First-principles data

| Compound | Space group | System | Theory | Remark | Result |
|---|---|---|---|---|---|
| orthorhombic Cu2ZnGeS4 | - | Cr dopant on a Zn site | r2SCAN with HSE06 band edges | - | zero-phonon line for electron capture in charge state +1 1.16 eV; lattice relaxation energy for electron capture by the +1 charge state 0.10 eV; emission peak energy for radiative electron capture in charge state +1 1.06 eV; emission linewidth at 300 K for electron capture by the +1 charge state 0.17 eV |
| BaPd(SO4)2 | C2/m, No. 12 | Y dopant on a Ba site | r2SCAN with HSE06 band edges | - | zero-phonon line for electron capture in charge state +1 1.67 eV; classical ΔEb for nonradiative electron capture at charge +1 0.05 eV |
| monoclinic Bi2O3 | - | Zr dopant on a Bi site, Wyckoff 4e, x = 0.46, y = 0.54, z = 0.72 | r2SCAN with HSE06 band edges | further charges may be stable | zero-phonon line (ZPL) for hole capture at q = -1 2.73 eV; reorganization energy for hole capture by the q = -1 defect 1.37 eV; average phonon energy ⟨ħω⟩ for hole trapping at a defect of charge -1 24 meV; lower-bound estimate of the Huang–Rhys parameter S for hole trapping in charge state -1 56.2; classical energy barrier for hole capture by multiphonon emission at charge -1 0.34 eV; emission peak energy for radiative hole capture in charge state -1 1.36 eV |
| Ca2ZnO3 | Cmc2_1, No. 36 | native Zn interstitial | r2SCAN with HSE06 band edges | further charges may be stable | zero-phonon line (ZPL) for hole capture at q = +1 2.82 eV; reorganization energy for hole capture by the q = +1 defect 1.39 eV; average phonon energy ⟨ħω⟩ for hole trapping at a defect of charge +1 48 meV; classical energy barrier for hole capture by multiphonon emission at charge +1 0.37 eV; emission peak energy for radiative hole capture in charge state +1 1.43 eV; FWHM at 300 K of the luminescence from hole capture by a centre of charge +1 0.71 eV |
| AlSb | F-43m, No. 216 | Ti dopant on an Al site | r2SCAN+rVV10 with HSE06 band edges | - | zero-phonon line (ZPL) for hole capture at q = -1 1.04 eV; reorganization energy for hole capture by the q = -1 defect 0.06 eV; emission peak energy for radiative hole capture in charge state -1 0.98 eV; FWHM at 300 K of the luminescence from hole capture by a centre of charge -1 0.14 eV |
| Sr3ZnPtO6 | R-3c | Pt on Zn's site | r2SCAN with HSE06 band edges | - | zero-phonon line (ZPL) for hole capture at q = -1 3.31 eV; reorganization energy for hole capture by the q = -1 defect 1.39 eV; average phonon energy ⟨ħω⟩ for hole trapping at a defect of charge -1 52 meV; lower-bound estimate of the Huang–Rhys parameter S for hole trapping in charge state -1 26.8; classical energy barrier for hole capture by multiphonon emission at charge -1 0.66 eV; emission peak energy for radiative hole capture in charge state -1 1.92 eV |
| NdEr3S6 | P21/m | Tb on Nd's site | r2SCAN with HSE06 band edges | - | zero-phonon line for electron capture in charge state +2 1.47 eV |
| CuZn2AlSe4 | I-42m, No. 121 | Si dopant on an Al site | r2SCAN with HSE06 band edges | further charges may be stable | zero-phonon line (ZPL) for hole capture at q = -1 2.00 eV; reorganization energy for hole capture by the q = -1 defect 0.93 eV; emission peak energy for radiative hole capture in charge state -1 1.07 eV; FWHM at 300 K of the luminescence from hole capture by a centre of charge -1 0.52 eV |
| Ba6Sc2Al4O15 | P2/c, No. 13 | Mg dopant on an Al site, at (x, y, z) = (0.25, 0.25, 0.05), Wyckoff 4g | r2SCAN with HSE06 band edges | further charges may be stable | zero-phonon line for electron capture in charge state 0 4.21 eV; lattice relaxation energy for electron capture by the 0 charge state 1.20 eV; average phonon energy for electron capture in charge state 0 52 meV; lower limit on the Huang–Rhys factor for electron capture by a center of charge 0 22.9; classical ΔEb for nonradiative electron capture at charge 0 1.89 eV; emission peak energy for radiative electron capture in charge state 0 3.01 eV |
| LiAlSi2O6 | C2/c | Si on Al's site | r2SCAN with HSE06 band edges | - | zero-phonon line (ZPL) for hole capture at q = -1 5.91 eV; reorganization energy for hole capture by the q = -1 defect 1.91 eV; average phonon energy ⟨ħω⟩ for hole trapping at a defect of charge -1 73 meV; lower-bound estimate of the Huang–Rhys parameter S for hole trapping in charge state -1 26.3; classical energy barrier for hole capture by multiphonon emission at charge -1 2.11 eV; emission peak energy for radiative hole capture in charge state -1 4.01 eV |
| YAgTe2 | P-42_1m, No. 113 | F dopant on a Te site | r2SCAN+rVV10 with HSE06 band edges | further charges may be stable | zero-phonon line (ZPL) for hole capture at q = -1 1.19 eV; reorganization energy for hole capture by the q = -1 defect 0.38 eV; average phonon energy ⟨ħω⟩ for hole trapping at a defect of charge -1 18 meV; lower-bound estimate of the Huang–Rhys parameter S for hole trapping in charge state -1 20.6; classical energy barrier for hole capture by multiphonon emission at charge -1 0.44 eV; emission peak energy for radiative hole capture in charge state -1 0.81 eV |
| Mg4Se3S | Pmn21 | Se vacancy, site 2a at 0 0.16 0.62 | r2SCAN+rVV10 with HSE06 band edges | further charges may be stable | zero-phonon line (ZPL) for hole capture at q = 0 2.13 eV; average phonon energy ⟨ħω⟩ for hole trapping at a defect of charge 0 26 meV |
| 3C-SiC | F-43m, No. 216 | Ni dopant on a Si site | HSE06 hybrid DFT | - | zero-phonon line for electron capture in charge state 0 1.24 eV; lattice relaxation energy for electron capture by the 0 charge state 0.27 eV; average phonon energy for electron capture in charge state 0 82 meV; lower limit on the Huang–Rhys factor for electron capture by a center of charge 0 3.3; classical ΔEb for nonradiative electron capture at charge 0 0.87 eV; emission peak energy for radiative electron capture in charge state 0 0.97 eV |
| beta-GaSe | - | Se-site vacancy | r2SCAN+rVV10 with HSE06 band edges | - | zero-phonon line (ZPL) for hole capture at q = -1 1.08 eV; reorganization energy for hole capture by the q = -1 defect 0.38 eV; average phonon energy ⟨ħω⟩ for hole trapping at a defect of charge -1 17 meV; lower-bound estimate of the Huang–Rhys parameter S for hole trapping in charge state -1 22.8; classical energy barrier for hole capture by multiphonon emission at charge -1 0.32 eV; emission peak energy for radiative hole capture in charge state -1 0.70 eV |
| ZnZrNb2O8 | P2 | O vacancy, site 2e at 0.28 0.8 0.81 | r2SCAN with HSE06 band edges | further charges may be stable | zero-phonon line (ZPL) for hole capture at q = +1 3.59 eV; reorganization energy for hole capture by the q = +1 defect 1.05 eV; average phonon energy ⟨ħω⟩ for hole trapping at a defect of charge +1 62 meV; lower-bound estimate of the Huang–Rhys parameter S for hole trapping in charge state +1 16.9; classical energy barrier for hole capture by multiphonon emission at charge +1 1.53 eV; emission peak energy for radiative hole capture in charge state +1 2.54 eV |
| InAsS3 | Cmc21 | Se on As's site | r2SCAN+rVV10 with HSE06 band edges | further charges may be stable | zero-phonon line for electron capture in charge state +1 0.80 eV; lattice relaxation energy for electron capture by the +1 charge state 0.80 eV; average phonon energy for electron capture in charge state +1 19 meV; lower limit on the Huang–Rhys factor for electron capture by a center of charge +1 41.9; classical ΔEb for nonradiative electron capture at charge +1 0.00 eV |
| SrCrO4 | I4_1/a, No. 88 | Cl dopant on an O site | r2SCAN with HSE06 band edges | further charges may be stable | zero-phonon line (ZPL) for hole capture at q = 0 2.15 eV; reorganization energy for hole capture by the q = 0 defect 0.82 eV; average phonon energy ⟨ħω⟩ for hole trapping at a defect of charge 0 78 meV; lower-bound estimate of the Huang–Rhys parameter S for hole trapping in charge state 0 10.5; classical energy barrier for hole capture by multiphonon emission at charge 0 0.55 eV; emission peak energy for radiative hole capture in charge state 0 1.34 eV |
| 1T-SnS2 | - | N dopant on a S site | r2SCAN+rVV10 with HSE06 band edges | further charges may be stable | zero-phonon line (ZPL) for hole capture at q = -1 1.35 eV; reorganization energy for hole capture by the q = -1 defect 0.56 eV; average phonon energy ⟨ħω⟩ for hole trapping at a defect of charge -1 28 meV; lower-bound estimate of the Huang–Rhys parameter S for hole trapping in charge state -1 20.3; classical energy barrier for hole capture by multiphonon emission at charge -1 0.28 eV; emission peak energy for radiative hole capture in charge state -1 0.79 eV |
| Ga3AlSb4 | P-43m, No. 215 | Al-site vacancy | r2SCAN+rVV10 with HSE06 band edges | further charges may be stable | zero-phonon line for electron capture in charge state -2 0.57 eV; lattice relaxation energy for electron capture by the -2 charge state 0.16 eV; average phonon energy for electron capture in charge state -2 15 meV; lower limit on the Huang–Rhys factor for electron capture by a center of charge -2 11.0; classical ΔEb for nonradiative electron capture at charge -2 0.25 eV; emission peak energy for radiative electron capture in charge state -2 0.41 eV |
| CaHfSiO5 | C2/c, No. 15 | O-site vacancy, Wyckoff 4e, x = 0, y = 0.09, z = 0.25 | r2SCAN with HSE06 band edges | further charges may be stable | zero-phonon line (ZPL) for hole capture at q = +1 4.01 eV; average phonon energy ⟨ħω⟩ for hole trapping at a defect of charge +1 58 meV; emission peak energy for radiative hole capture in charge state +1 2.64 eV |
| 2H-WS2 | P63/mmc | Ru on W's site | r2SCAN+rVV10 with HSE06 band edges | - | zero-phonon line for electron capture in charge state +1 1.09 eV; lattice relaxation energy for electron capture by the +1 charge state 0.16 eV; average phonon energy for electron capture in charge state +1 21 meV; lower limit on the Huang–Rhys factor for electron capture by a center of charge +1 7.8; classical ΔEb for nonradiative electron capture at charge +1 1.31 eV; emission peak energy for radiative electron capture in charge state +1 0.93 eV |
| Cd5SeS4 | R3m, No. 160 | Fe dopant on a Cd site, site at 0 0 0, multiplicity 3, Wyckoff letter a | r2SCAN+rVV10 with HSE06 band edges | - | zero-phonon line (ZPL) for hole capture at q = 0 0.90 eV; reorganization energy for hole capture by the q = 0 defect 0.25 eV; average phonon energy ⟨ħω⟩ for hole trapping at a defect of charge 0 27 meV; lower-bound estimate of the Huang–Rhys parameter S for hole trapping in charge state 0 9.0; classical energy barrier for hole capture by multiphonon emission at charge 0 0.44 eV; emission peak energy for radiative hole capture in charge state 0 0.66 eV |
| CaMg3GeN4 | Cm, No. 8 | C dopant on a N site, site at 0.14 0 0.54, multiplicity 2, Wyckoff letter a | r2SCAN with HSE06 band edges | - | zero-phonon line for electron capture in charge state 0 1.27 eV; lattice relaxation energy for electron capture by the 0 charge state 0.65 eV; average phonon energy for electron capture in charge state 0 62 meV; lower limit on the Huang–Rhys factor for electron capture by a center of charge 0 10.6; classical ΔEb for nonradiative electron capture at charge 0 0.15 eV; emission peak energy for radiative electron capture in charge state 0 0.62 eV |
| beta-Ga2O3 | C2/m, No. 12 | Ga-site vacancy, 4i position, fractional coordinates 0.09, 0, 0.29 | r2SCAN with HSE06 band edges | further charges may be stable | zero-phonon line for electron capture in charge state -2 2.16 eV; average phonon energy for electron capture in charge state -2 59 meV |
| Ca2ThSi8O20 | I422 | Th on Ca's site | r2SCAN with HSE06 band edges | further charges may be stable | zero-phonon line (ZPL) for hole capture at q = +1 5.37 eV; average phonon energy ⟨ħω⟩ for hole trapping at a defect of charge +1 73 meV; emission peak energy for radiative hole capture in charge state +1 4.20 eV; FWHM at 300 K of the luminescence from hole capture by a centre of charge +1 0.73 eV |
| ZnSiAsP | Cc, No. 9 | antisite Si on the Zn sublattice | r2SCAN with HSE06 band edges | - | zero-phonon line (ZPL) for hole capture at q = +1 1.23 eV; reorganization energy for hole capture by the q = +1 defect 0.24 eV; average phonon energy ⟨ħω⟩ for hole trapping at a defect of charge +1 33 meV; lower-bound estimate of the Huang–Rhys parameter S for hole trapping in charge state +1 7.3; classical energy barrier for hole capture by multiphonon emission at charge +1 1.04 eV; emission peak energy for radiative hole capture in charge state +1 0.99 eV |
| orpiment (As2S3) | - | Cr dopant on an As site, Wyckoff 4e, x = 0.38, y = 0.18, z = 0.01 | r2SCAN+rVV10 with HSE06 band edges | - | zero-phonon line (ZPL) for hole capture at q = -1 1.97 eV; reorganization energy for hole capture by the q = -1 defect 0.42 eV; average phonon energy ⟨ħω⟩ for hole trapping at a defect of charge -1 25 meV; lower-bound estimate of the Huang–Rhys parameter S for hole trapping in charge state -1 16.6; classical energy barrier for hole capture by multiphonon emission at charge -1 1.41 eV; emission peak energy for radiative hole capture in charge state -1 1.55 eV |
| zircon-type YAsO4 | I41/amd | O vacancy | r2SCAN with HSE06 band edges | further charges may be stable | zero-phonon line for electron capture in charge state +1 4.30 eV; lattice relaxation energy for electron capture by the +1 charge state 1.15 eV; average phonon energy for electron capture in charge state +1 67 meV; lower limit on the Huang–Rhys factor for electron capture by a center of charge +1 17.1; classical ΔEb for nonradiative electron capture at charge +1 2.16 eV; emission peak energy for radiative electron capture in charge state +1 3.15 eV |
| CoSbS3 | Pnma, No. 62 | Te dopant on a Sb site | r2SCAN with HSE06 band edges | further charges may be stable | zero-phonon line (ZPL) for hole capture at q = -1 0.68 eV; reorganization energy for hole capture by the q = -1 defect 0.27 eV; average phonon energy ⟨ħω⟩ for hole trapping at a defect of charge -1 18 meV; lower-bound estimate of the Huang–Rhys parameter S for hole trapping in charge state -1 14.9; classical energy barrier for hole capture by multiphonon emission at charge -1 0.15 eV; emission peak energy for radiative hole capture in charge state -1 0.41 eV |
| 2H-WSe2 | P63/mmc | interstitial C | HSE06 hybrid DFT | - | zero-phonon line (ZPL) for hole capture at q = -1 0.87 eV; reorganization energy for hole capture by the q = -1 defect 0.58 eV; average phonon energy ⟨ħω⟩ for hole trapping at a defect of charge -1 18 meV; lower-bound estimate of the Huang–Rhys parameter S for hole trapping in charge state -1 32.1; classical energy barrier for hole capture by multiphonon emission at charge -1 0.04 eV |
| Mg2Pt3O8 | C2/m, No. 12 | Al dopant on a Mg site | r2SCAN with HSE06 band edges | - | zero-phonon line (ZPL) for hole capture at q = 0 1.90 eV |
| Ca2Al2Hf2O9 | Pbcn, No. 60 | N dopant on an O site, Wyck. 4c, x/a = 0, y/b = 0.48, z/c = 0.25 | r2SCAN with HSE06 band edges | - | zero-phonon line for electron capture in charge state 0 4.35 eV |